First-principles data

We ran r2SCAN+U, scaled to measurement on KCa7GaSn6Te7O42 (P3, #143) and found that its energy of Mn²⁺'s emission from r2SCAN+U is 1.85 eV. When ilmenite-type MgSnO3 (R-3, #148) is calculated with r2SCAN+U, scaled to measurement, the energy of Mn²⁺'s emission from r2SCAN+U is 1.91 eV. When Cs3Zn2F7 (I4/mmm, #139) is calculated with r2SCAN+U, scaled to measurement, the energy of Mn²⁺'s emission from r2SCAN+U is 2.12 eV. We ran r2SCAN+U, scaled to measurement on BaCa2O3 (P-3m1) and found that its energy of Mn²⁺'s emission from r2SCAN+U is 1.84 eV.